Simulation summary

We ran r2SCAN+rVV10 on Sc5Te6 [C2/m] and found that its total magnetic moment per atom is 0.0 μB/atom.